## BaGaSn [P63/mmc, #194], Mössbauer hyperfine parameters of 119Sn
r²SCAN results
δ(Sn) relative to CaSnO3 or SnO2: 1.95 mm/s
tin quadrupole splitting Δ: 0.57 mm/s
V_zz at the Sn nucleus: -6.87 ×10²¹ V/m²
quadrupole asymmetry parameter for tin: 0.00

## Tm6UO12 [R-3], at 300 K
r²SCAN results
lattice thermal conductivity κ_L of an individual 100 nm crystallite along the a axis: 2.9 W m⁻¹ K⁻¹
intragrain lattice thermal conductivity along b for a grain size of 100 nm: 2.9 W m⁻¹ K⁻¹
lattice thermal conductivity κ_L of an individual 100 nm crystallite along the c axis: 4.0 W m⁻¹ K⁻¹